r²SCAN gives trigonal Mn3Ge2Te6 (space group P-31c) a unit-cell volume of 632.9 Å³ and a number of formula units Z of 2.
r2SCAN+D3(BJ) gives montroydite (HgO) a cell volume V of 129.8 Å³ and a number of atoms in the cell of 8.
r²SCAN gives monoclinic RbTaO3 (space group C2/m) a unit cell volume (20 atoms) of 340.4 Å³ and a volume per atom of 17.02 Å³.
HSE06 predicts that InGa3Se4 (space group Pm-3m) has a cell volume V of 174.6 Å³ and a number of formula units Z of 1.
PBE+U predicts that AgMnFeF6 (space group P321) has a volume of the conventional unit cell (Z = 3) of 395.8 Å³.
PBEsol gives rhombohedral GaInS2 (space group R-3m) a unit-cell volume (hexagonal axes) of 242.7 Å³ and a number of formula units Z of 3.
PET-OMAD-S (machine-learned potential) gives permingeatite (Cu3SbSe4) a conventional cell volume of 353.9 Å³ and a number of atoms in the cell of 16.
HSE06 predicts that monoclinic Hf3TaPd2Si4 (space group Cm) has a volume of the conventional unit cell (Z = 2) of 322.0 Å³.
r2SCAN+D3(BJ) predicts that tetragonal Cd5OTe4 (space group I-4m2) has a unit-cell volume of 589.7 Å³ and a number of atoms in the cell of 20.
PBEsol predicts that rock-salt ZrN (space group Fm-3m) has a cell volume of 94.30 Å³ and a number of atoms in the cell of 8.
GFN1-xTB (tight binding) predicts that cubic Si7C (space group P-43m) has a volume of the conventional unit cell of 151.1 Å³ and a number of formula units Z of 1.
r²SCAN gives triclinic Li3AuCl4 (space group P-1) a unit cell volume of 313.4 Å³ and a number of atoms in the cell of 16.
r²SCAN gives tetragonal CdIrZn2 (space group I-4m2) a unit cell volume of 120.8 Å³ and a number of atoms in the cell of 8.
N12 gives rhombohedral CoSnBr6 (space group R-3) a conventional cell volume (hexagonal axes) of 657.9 Å³, a number of formula units Z of 3 and a volume per atom of 27.41 Å³.
PBE+D3(BJ) predicts that tetragonal MgHgI4 (space group P-4m2) has a unit cell volume of 239.1 Å³ and a number of formula units Z of 1.
r2SCAN+rVV10 predicts that rhombohedral Sn2O3 (space group R-3) has a cell volume (hexagonal axes, Z = 6) of 503.7 Å³.
LDA gives LiGaS2 (space group P-3m1) a unit-cell volume (4 atoms) of 62.58 Å³.
r²SCAN predicts that MnNiSi2 (space group P21/m) has a conventional cell volume of 99.68 Å³, a number of atoms in the cell of 8 and a volume per atom of 12.46 Å³.
PET-OMAD-S (machine-learned potential) predicts that tetragonal BaIn6Si2 (space group P4/mmm) has a unit cell volume of 227.5 Å³ and a number of atoms in the cell of 9.
r²SCAN predicts that CaY3Ir (space group P21/m) has a unit cell volume of 305.3 Å³ and a number of formula units Z of 2.
HSE06 predicts that tetragonal Hg2GeSiP4 (space group I-4) has a unit cell volume of 347.7 Å³ and a number of formula units Z of 2.
PET-OMat-S (machine-learned potential) gives trigonal MoWC2 (space group P-3m1) a cell volume (4 atoms) of 42.36 Å³.
r²SCAN gives orthorhombic PbNb2O6 (space group Pbcn) a cell volume V of 493.2 Å³, a number of formula units Z of 4 and a volume per atom of 13.70 Å³.
HSE06 predicts that awaruite (Ni3Fe) has a unit-cell volume (Z = 1) of 45.08 Å³.
r2SCAN+rVV10 predicts that monoclinic Tl6InAs3 (space group P2_1/m) has a volume of the conventional unit cell (Z = 2) of 575.4 Å³.
r²SCAN predicts that tetragonal ErFe2B2 (space group I4/mmm) (remark: doubtful) has a conventional cell volume of 113.0 Å³, a number of atoms in the cell of 10 and a volume per atom of 11.30 Å³.
r²SCAN predicts that RhSb (space group Pnma) has a unit cell volume of 149.0 Å³ and a number of formula units Z of 4.
rev-vdW-DF2 predicts that monoclinic CaPbSn2Te4 (space group P2/m) has a unit cell volume (Z = 1) of 273.3 Å³.
PBEsol predicts that Al4P2AsSb (space group R3m) has a unit cell volume (hexagonal axes, 24 atoms) of 554.6 Å³.
PBE predicts that WZ AlAs (remark: doubtful) has a unit cell volume (4 atoms) of 94.35 Å³.
revTPSS predicts that B2 IrAl (space group Pm-3m) has a unit cell volume of 26.72 Å³ and a number of formula units Z of 1.
r²SCAN gives Ca2Pd2Cd (space group Immm) a conventional cell volume of 226.2 Å³ and a number of formula units Z of 2.